Simulation summary

SmCdGa [P-62m] | r2SCAN meta-GGA | energy of formation: -0.62 eV per atom
Hg2Zn2Se3Te [R3m, no. 160] | r2SCAN meta-GGA | energy of formation: -0.45 eV per atom